Simulation summary

At the r²SCAN level, Al3 Ga2 Zn3 (Cmcm, orthorhombic) shows a CIELAB lightness L* of 93, a CIELAB red-green coordinate a* of -1, a b* of -1 and a CIELAB chroma of 2.
At the r²SCAN level, Ca1 Mg1 O6 Si2 (C2/c, monoclinic) shows an energy separation between the two highest valence bands of 0.18 eV.
According to r2SCAN+rVV10, a hexagonal NiAs (10-10)/cubic GeTe (110) junction has a shortest nearest-neighbour distance across the interface of 2.46 Å and an interface dipole barrier of 0.34 eV.
According to r²SCAN, Pd6 Sc1 V1 (P4/mmm, tetragonal) has a bulk elastic modulus of 171 GPa.
At the r2SCAN with spin–orbit coupling level, Ni14IrCu (Amm2) shows a spin-only magnetisation of 0.71 T.
At the PET-OMat-S (machine-learned potential) level, Co10 Cu1 Ru1 (Cm, monoclinic) (remark: without LO-TO splitting) shows a highest-frequency Γ mode without LO–TO splitting of 297 cm⁻¹.
At the r²SCAN level, N1 Si3 Zr5 (P6$_3$/mcm, hexagonal) shows an average Bader volume of Zr of 14.2 Å^3, an average Bader volume of Si of 23.2 Å^3 and an average Bader volume of N of 12.1 Å^3.
At the r2SCAN shifted to the HSE06 gap level, FrLiCm$_2$O$_4$ (Cmcm, orthorhombic) shows a refractive index along the a axis at 589 nm of 2.12, a n (E ∥ b, λ = 589 nm) of 2.06 and a refractive index along the c axis at 589 nm of 2.08.
According to r²SCAN, the (010) surface of RhSiTe (P21/c) (ending in Si over Te, from the bulk band edges) has a surface electron affinity of 4.7 eV.
At the r2SCAN shifted to the HSE06 gap level, K2 Nb1 O6 Pa1 (P4mm, tetragonal) shows a direct absorption edge (α = 1 μm⁻¹) of 4.45 eV, a computed absorption onset energy minus bandgap of 0.09 eV, a direct absorption edge (α = 10 μm⁻¹) of 5.19 eV, a direct optical absorption coefficient α at λ = 589 nm of 0.00 per μm and a theoretical maximum power conversion efficiency of a 0.5 μm thick solar cell from direct absorption of 0.0 %.
At the r2SCAN+rVV10 level, C$_{18}$H$_{16}$N$_2$O$_2$S$_2$ (P-1, triclinic) shows a n(C 2p) per atom summed over filled states of 2.7, a centroid of the occupied C 2p PDOS (E$_{VBM}$ = 0) of -5.11 eV, a n(H 1s) per atom summed over filled states of 0.7, a centroid of the occupied H 1s PDOS (E$_{VBM}$ = 0) of -5.79 eV, a n(O 2p) per atom summed over filled states of 4.4 and a centroid of the occupied O 2p PDOS (E$_{VBM}$ = 0) of -4.84 eV.
According to r2SCAN+rVV10, a cubic Sc$_4$C$_3$ (110)/cubic Li$_2$Se (110) junction has a shortest nearest-neighbour distance across the interface of 2.08 Å.
At the r2SCAN+U level, the Ba8 O22 V7 (001) surface (C2/m, monoclinic) (top layer Ba, then O) (remark: The ionisation energy lies outside the usual range, so it may be wrong) shows an out-of-plane displacement of outer barium atoms (positive away from the slab centre) of -0.15 Å.
At the HSE06 level, Cs3Rb2CuSbP (R3m) shows a volume of 39 Å³/atom.
According to r²SCAN, Ir2 Np1 (Fd-3m, cubic) has a n(Np 6d) per atom summed over filled states of 2.5, an occupied Np 6d band center relative to the Fermi level of -3.38 eV, a n(Np 5f) per atom summed over filled states of 4.1, an occupied Np 5f band center relative to the Fermi level of -1.11 eV, a n(Ir 5d) per atom summed over filled states of 7.8 and an occupied Ir 5d band center relative to the Fermi level of -3.25 eV.
According to r2SCAN0, Cs2AgF4 (Cmce) has a m$_{spin}$(Ag) of 0.64 μB.
At the r2SCAN+rVV10 level, Ba4 Se3 (R-3m, rhombohedral) shows a distance between the nearest barium and selenium atoms of 3.25 Å.
According to G0W0@r2SCAN, Pd2 Ta1 (Immm, orthorhombic) has a G0W0 electron lifetime at 2 eV of 7.8 fs, a hot-electron inelastic mean free path at 2 eV calculated with G0W0 of 2.6 nm, a hot-electron inelastic mean free path at 5 eV calculated with G0W0 of 1.4 nm, a G0W0 quasiparticle lifetime of holes 2 eV below the Fermi level of 9.6 fs and a hole IMFP at 2 eV (G0W0) of 2.4 nm.
According to r2SCAN with spin–orbit coupling, H1 K1 O4 Ra1 Si1 (P2$_1$, monoclinic) has a VB spin splitting of 55 meV, a valence-band spin-splitting strength α$_v$ of 0.27 eV Å and a conduction-band spin splitting of 0.00 meV.
At the r²SCAN level, Fe7 Pt6 (R-3m, rhombohedral) shows a G of 61.1 GPa, a Young's modulus of elasticity of 167 GPa, a Poisson ratio of 0.37, a calculated density of 14.7 g/cm³, a bulk modulus B of 210 GPa and a universal anisotropy index A^U of 0.97.
At the r2SCAN with HSE06 band edges level, a Ge-on-As substitution in Al2 As2 Ga2 O9 (Pbam, orthorhombic) (under the most favorable growth conditions for the defect) shows a defect formation energy with E$_F$ halfway between the VBM and CBM of 1.33 eV.
According to GGA-PBEsol, 4H-SiC (P63mc) (+3% shear strain between [0001] and [1-100]) has a frequency of the lowest Γ-point optical mode (negative values denote imaginary frequencies) of 187.4 cm⁻¹.
At the r²SCAN level, a Hf-on-Si substitution complexed with a Mg-on-Si substitution in alpha-quartz SiO$_2$ (P3$_2$21, trigonal) shows a pairing energy for $\mathrm{Hf_{Si}}^{0}$ + $\mathrm{Mg_{Si}}^{-1}$ -> ($\mathrm{Hf_{Si}}$-$\mathrm{Mg_{Si}}$)$^{-1}$ (energy cost of separating the pair) of 0.33 eV and a pairing energy for $\mathrm{Hf_{Si}}^{0}$ + $\mathrm{Mg_{Si}}^{-2}$ -> ($\mathrm{Hf_{Si}}$-$\mathrm{Mg_{Si}}$)$^{-2}$ (energy cost of separating the pair) of -0.03 eV.
According to r²SCAN, the Ga 2p XPS peak of 3R-AgGaO$_2$ (reference: gallium, in space group 64) has a binding energy relative to the valence band maximum of 1116.06 eV, a core-level shift (CLS) of -0.34 eV, an initial-state contribution to the core-level shift of -2.24 eV and a final-state part of the XPS binding energy shift of 1.90 eV.